Within BEEF-vdW, CdZn2HgSSe3 (Cm) ((001) in-plane biaxial strain of -1.5%) is found to have an energy relative to the unstrained cell of 2.743 meV/atom and a mean in-plane stress, positive in tension of -1.009 GPa. Within r²SCAN, ZnCu3Ba2Ge4 (P-4m2) is found to have an absorption of a small sphere in water (400 to 700 nm) of 20 μm²/μm³ and an absorption of a small sphere in water (700 to 1350 nm) of 8.1 μm²/μm³.